Task: estimate the r2SCAN result for delafossite RhAgO2 (R-3m, no. 166).
Answer: hole effective mass in the ab plane 1.9 m_e and hole mass parallel to the c-axis 2.8 m_e

Task: estimate the r²SCAN+rVV10 result for Tl2Na2P2S6 (C2/m, no. 12).
Answer: hole effective mass at 13° from the normal to the ab plane 0.41 m_e, hole effective mass along the b axis 1.9 m_e and m* of holes at 13° from the a-axis 3.5 m_e